{"compound": "Zn₂Cd₃S₅", "space_group": "Imm2", "method": "HSE", "conventional cell volume [Å³]": 462.5, "number of atoms in the cell": 20, "volume per atom [Å³]": 23.12}
{"compound": "PbS₂", "space_group": "Pnnm", "method": "r²SCAN", "unit cell volume (Z = 2) [Å³]": 168.9}
{"compound": "LaAgPb", "space_group": "P63mc", "method": "GGA-PBE", "unit cell volume (Z = 2) [Å³]": 168.1}
{"compound": "Nb5MoC3B3", "space_group": "P3m1", "method": "GGA-PBE", "unit cell volume [Å³]": 138.6, "number of formula units Z": 1}
{"compound": "ZnSiSe", "space_group": "Pmn2₁", "method": "r²SCAN", "volume of the conventional unit cell (12 atoms) [Å³]": 262.4}
{"compound": "NiK₂Br₆", "space_group": "Fm3̄m", "method": "r2SCAN+rVV10", "unit cell volume (Z = 4) [Å³]": 1019}
{"compound": "CuSnO₂", "space_group": "P4mm", "method": "PBE+D3(BJ)", "volume of the unit cell [Å³]": 60.44, "number of atoms in the cell": 4}
{"compound": "Ti2WO7", "space_group": "C2/m", "method": "r2SCAN+U", "cell volume V [Å³]": 762.6, "number of atoms in the cell": 60}